SCAN+rVV10 run on 1T-HfSe2 finished: atomic volume = 25.0 Å3/atom
HSE06 hybrid DFT run on Ag5Cl2F5 [P-1] finished: calculated lowest direct bandgap = 0.40 eV